First-principles data

Q: What does LDA give for ordered Zr1.5Ti0.5BiP in P3m1?
A: The unit-cell volume is 161.4 Å³, the number of atoms in the cell is 8 and the volume per atom is 20.18 Å³.

Q: What does PBEsol give for Ti (titanium) in P6/mmm?
A: The unit-cell volume (3 atoms) is 49.42 Å³.

Q: What does PET-OMat-S (machine-learned potential) give for Ti6ZnAs2 in P-62m?
A: The unit-cell volume is 146.7 Å³, the number of atoms in the cell is 9 and the volume per atom is 16.30 Å³.

Q: What does r2SCAN give for CaIrNi in Imma?
A: The unit-cell volume (12 atoms) is 197.3 Å³.

Task: estimate the r2SCAN result for Sr2(NO3)(OH)3 in P-62m.
Answer: unit-cell volume 134.0 Å³ and number of formula units Z 1

Task: estimate the r2SCAN result for Ru3Rh in Pm-3m.
Answer: unit-cell volume 54.27 Å³ and number of formula units Z 1

Q: What does SCAN+rVV10 give for BaMg4Ge2Si in P4/mmm?
A: The unit-cell volume (8 atoms) is 183.1 Å³.

Task: estimate the PBE result for CsMn2P2 in I4/mmm.
Answer: unit-cell volume (Z = 2) 215.9 Å³

Task: estimate the r²SCAN+U result for MnHfO3 in R-3c.
Answer: unit-cell volume (hexagonal axes) 365.4 Å³, number of formula units Z 6 and volume per atom 12.18 Å³

Q: What does LDA give for PtNiSi2 in Pmc21?
A: The unit-cell volume is 105.2 Å³ and the number of atoms in the cell is 8.

Task: estimate the r2SCAN result for CdH2 in Fm-3m.
Answer: unit-cell volume (Z = 4) 129.0 Å³ and volume per atom 10.75 Å³

Q: What does r2SCAN give for Ni3SnS4 in C2?
A: The unit-cell volume is 291.2 Å³ and the number of atoms in the cell is 16.

Q: What does LDA give for Ba2TeH2 in I4/mmm?
A: The unit-cell volume (10 atoms) is 247.9 Å³ and the volume per atom is 24.79 Å³.

Q: What does PET-OMAD-S (machine-learned potential) give for ordered CdS0.6Se0.4 in I-4m2?
A: The unit-cell volume (20 atoms) is 520.9 Å³.

Q: What does rev-vdW-DF2 give for ordered Ge0.5Sn0.5Cl2 in C2/m?
A: The unit-cell volume (12 atoms) is 332.5 Å³.

Q: What does r2SCAN give for CaO2 (calcium peroxide) in Cmcm?
A: The unit-cell volume (12 atoms) is 167.8 Å³.